First-principles data

[r2SCAN+U] LiLa₄NiO₈ (Cmmm): Li RMS displacement per axis at 0 K = 0.088 Å, La RMS displacement per axis at 0 K = 0.033 Å, Ni RMS displacement per axis at 0 K = 0.036 Å, O RMS displacement per axis at 0 K = 0.062 Å
[r2SCAN meta-GGA] double perovskite Sr₂NdTaO₆: Sr RMS displacement per axis at 0 K = 0.042 Å, Nd RMS displacement per axis at 0 K = 0.032 Å, Ta RMS displacement per axis at 0 K = 0.027 Å, O RMS displacement per axis at 0 K = 0.061 Å
[r2SCAN meta-GGA] LiNdSn (P6₃mc): Li RMS displacement per axis at 0 K = 0.095 Å, Nd RMS displacement per axis at 0 K = 0.038 Å, Sn RMS displacement per axis at 0 K = 0.039 Å
[r2SCAN+rVV10] CsTlY₂S₄ (P6̄m2): Cs RMS displacement per axis at 0 K = 0.044 Å, Tl RMS displacement per axis at 0 K = 0.045 Å, Y RMS displacement per axis at 0 K = 0.040 Å, S RMS displacement per axis at 0 K = 0.053 Å
[r2SCAN meta-GGA] HfSnO₄ (I4₁md): Hf RMS displacement per axis at 0 K = 0.028 Å, Sn RMS displacement per axis at 0 K = 0.029 Å, O RMS displacement per axis at 0 K = 0.054 Å
[r2SCAN+rVV10] BaSnS₃ (Pnma): Ba RMS displacement per axis at 0 K = 0.039 Å, Sn RMS displacement per axis at 0 K = 0.038 Å, S RMS displacement per axis at 0 K = 0.052 Å
[r2SCAN meta-GGA] YAsP₄ (P2₁/m): Y RMS displacement per axis at 0 K = 0.039 Å, As RMS displacement per axis at 0 K = 0.042 Å, P RMS displacement per axis at 0 K = 0.049 Å
[r2SCAN+U] LuTiO₃ perovskite: Lu RMS displacement per axis at 0 K = 0.031 Å, Ti RMS displacement per axis at 0 K = 0.037 Å, O RMS displacement per axis at 0 K = 0.055 Å